monoclinic ordered Rb$_{0.5}$K$_{0.5}$N$_{2}$ (space group C2/m), (0 1 0) surface, slab thickness = 6.7 Å / PBEsol / surface formation energy: 0.24 J m-2